DFT results

TiCr$_{5}$ [C2/m, monoclinic] (ε$_{biax}$ = -0.8% in the (010) plane) was studied in MACE-MPA-0 (machine-learned potential), where its cell volume per atom equals 12.3 Å^3/atom.
CrCo3 [I4/mmm] (-1% biaxial strain in the (001) plane) was studied in DFT-PBEsol (remark: doubtful), where its cell volume per atom equals 10.1 Å^3/atom.
Within Boltzmann equation in r2SCAN+rVV10, PtAl$_{2}$Te$_{4}$ [I4/m, tetragonal] (temperature: 300) (remark: relaxed again to a volume 9% larger than its try's) is found to have an isotropically averaged lattice contribution to the thermal conductivity at 300 K (vdW-corrected r2SCAN) of 7 W/(m K), a lowest directional κ$_{L}$ at 300 K (r2SCAN, phonon BTE) of 6.76 W/(m K), a κ$_{L}$,max/κ$_{L}$,min at 300 K (r2SCAN, BTE) of 1.05, a mean fractional phonon linewidth at T = 300 K from r²SCAN Boltzmann transport calculations of 0.84 % and a fraction of the phonon thermal conductivity carried by interband tunneling at 300 K (r2SCAN BTE) of 0.60 %.
Within DFT-r2SCAN, ScNiCuSn [F-43m, cubic] is found to have a Re(ε) at 633 nm of 1.8 and an imaginary permittivity ε″ at 633 nm of 25.